We ran vdW-DF-cx on rhombohedral LaAlO3 [R-3c, #167] and found that its unit cell volume (hexagonal axes) is 328.6 Å³ and its number of atoms in the cell is 30.
We ran PBE0 on RbBiF6 [R-3, #148] and found that its cell volume (hexagonal axes) is 441.6 Å³ and its number of formula units Z is 3.
When Ge3As2P [C2/m, #12] is calculated with r2SCAN+rVV10, the unit cell volume (Z = 4) is 547.9 Å³.
We ran r2SCAN on BaCa2Cl6 [P-31m, #162] and found that its conventional cell volume is 285.2 Å³ and its number of formula units Z is 1.